Computed values

| compound | space group | method | formation energy from the elements [eV/atom] |
|---|---|---|---|
| HfPdGa | P6₃/mmc | r²SCAN | -0.70 |